Calculated properties

Q: What does r2SCAN meta-GGA give for MnScAlS$_4$ [Imma]?
A: The vibrational entropy (50 K) is 12.6 J/(mol K), the vibrational entropy (100 K) is 50.4 J/(mol K), the vibrational entropy (200 K) is 127.4 J/(mol K), the vibrational entropy (298 K) is 186.2 J/(mol K), the vibrational entropy (600 K) is 300.3 J/(mol K) and the vibrational entropy (1000 K) is 387.8 J/(mol K).

Q: What does r2SCAN meta-GGA give for Lu$_2$GeO$_5$ [Pnma]?
A: The vibrational entropy (50 K) is 11.2 J/(mol K), the vibrational entropy (100 K) is 40.8 J/(mol K), the vibrational entropy (200 K) is 104.8 J/(mol K), the vibrational entropy (298 K) is 159.2 J/(mol K), the vibrational entropy (600 K) is 279.2 J/(mol K) and the vibrational entropy (1000 K) is 376.0 J/(mol K).

Q: What does r2SCAN meta-GGA give for Ni$_2$Zn$_3$Ge [Fd$\bar{3}$m]?
A: The vibrational entropy (50 K) is 22.8 J/(mol K), the vibrational entropy (100 K) is 73.8 J/(mol K), the vibrational entropy (200 K) is 155.4 J/(mol K), the vibrational entropy (298 K) is 210.6 J/(mol K), the vibrational entropy (600 K) is 312.0 J/(mol K) and the vibrational entropy (1000 K) is 387.6 J/(mol K).

Q: What does r²SCAN+rVV10 give for YPO4·2H2O [C2/c]?
A: The vibrational entropy (50 K) is 8 J/(mol K), the vibrational entropy (100 K) is 37 J/(mol K), the vibrational entropy (200 K) is 102 J/(mol K), the vibrational entropy (298 K) is 160 J/(mol K), the vibrational entropy (600 K) is 296 J/(mol K) and the vibrational entropy (1000 K) is 419 J/(mol K).

Task: estimate the r²SCAN+rVV10 result for CdAl$_4$Sb$_4$S [R3m].
Answer: vibrational entropy (50 K) 53 J/(mol K), vibrational entropy (100 K) 128 J/(mol K), vibrational entropy (200 K) 249 J/(mol K), vibrational entropy (298 K) 336 J/(mol K), vibrational entropy (600 K) 501 J/(mol K) and vibrational entropy (1000 K) 627 J/(mol K)

Task: estimate the r²SCAN+rVV10 result for K2NiF4-type Cs2CdCl4 [I4/mmm].
Answer: vibrational entropy (50 K) 65.1 J/(mol K), vibrational entropy (100 K) 147.0 J/(mol K), vibrational entropy (200 K) 253.4 J/(mol K), vibrational entropy (298 K) 319.9 J/(mol K), vibrational entropy (600 K) 439.6 J/(mol K) and vibrational entropy (1000 K) 528.5 J/(mol K)

Q: What does r2SCAN meta-GGA give for Li$_2$PtGa [F$\bar{4}$3m]?
A: The vibrational entropy (50 K) is 13.6 J/(mol K), the vibrational entropy (100 K) is 38.4 J/(mol K), the vibrational entropy (200 K) is 81.6 J/(mol K), the vibrational entropy (298 K) is 114.4 J/(mol K), the vibrational entropy (600 K) is 178.8 J/(mol K) and the vibrational entropy (1000 K) is 228.8 J/(mol K).

Task: estimate the r²SCAN+rVV10 result for caoxite (CaC$_2$O$_4$·3H$_2$O).
Answer: vibrational entropy (50 K) 18 J/(mol K), vibrational entropy (100 K) 61 J/(mol K), vibrational entropy (200 K) 147 J/(mol K), vibrational entropy (298 K) 221 J/(mol K), vibrational entropy (600 K) 394 J/(mol K) and vibrational entropy (1000 K) 549 J/(mol K)

Q: What does r2SCAN meta-GGA give for MoNiP$_2$ [P6$_3$/mmc]?
A: The vibrational entropy (50 K) is 3.6 J/(mol K), the vibrational entropy (100 K) is 19.2 J/(mol K), the vibrational entropy (200 K) is 58.4 J/(mol K), the vibrational entropy (298 K) is 90.0 J/(mol K), the vibrational entropy (600 K) is 154.4 J/(mol K) and the vibrational entropy (1000 K) is 204.0 J/(mol K).

Q: What does r2SCAN meta-GGA give for Mg$_2$ScNbO$_6$ [R3]?
A: The vibrational entropy (50 K) is 4 J/(mol K), the vibrational entropy (100 K) is 26 J/(mol K), the vibrational entropy (200 K) is 93 J/(mol K), the vibrational entropy (298 K) is 159 J/(mol K), the vibrational entropy (600 K) is 307 J/(mol K) and the vibrational entropy (1000 K) is 429 J/(mol K).

Q: What does r2SCAN meta-GGA give for zinc-blende MgS?
A: The vibrational entropy (50 K) is 3.6 J/(mol K), the vibrational entropy (100 K) is 13.0 J/(mol K), the vibrational entropy (200 K) is 33.6 J/(mol K), the vibrational entropy (298 K) is 50.0 J/(mol K), the vibrational entropy (600 K) is 82.4 J/(mol K) and the vibrational entropy (1000 K) is 107.4 J/(mol K).
In experiments on MgS (niningerite, Fm-3m), the standard entropy is 50.3 J/(mol K) (298.15 K).

Q: What does r2SCAN meta-GGA give for Sr$_2$Pd$_2$In [C2/c]?
A: The vibrational entropy (50 K) is 36.5 J/(mol K), the vibrational entropy (100 K) is 97.5 J/(mol K), the vibrational entropy (200 K) is 175.5 J/(mol K), the vibrational entropy (298 K) is 224.0 J/(mol K), the vibrational entropy (600 K) is 310.0 J/(mol K) and the vibrational entropy (1000 K) is 373.5 J/(mol K).